First-principles data

- Sr4HfIr2TaO12 in R-3: r2SCAN meta-GGA cell volume V (hexagonal axes, 60 atoms) 766.8 Å³